AlAuMg$_2$O$_4$ in P2/m, no. 10 was studied in r2SCAN+rVV10, where its unit cell volume (Z = 2) equals 164.2 Å³ and its volume per atom equals 10.26 Å³.
Within SevenNet-0 (machine-learned potential), Ti2MoGe6 in C222 is found to have a unit cell volume (Z = 2) of 285.1 Å³ and a volume per atom of 15.84 Å³.
Within r²SCAN, Au$_5$Ti$_3$ in P4/mmm, no. 123 is found to have a unit cell volume (8 atoms) of 135.8 Å³.
Ga$_3$Ru$_2$Ba in Cmcm, no. 63 was studied in r²SCAN, where its unit cell volume (Z = 4) equals 471.8 Å³.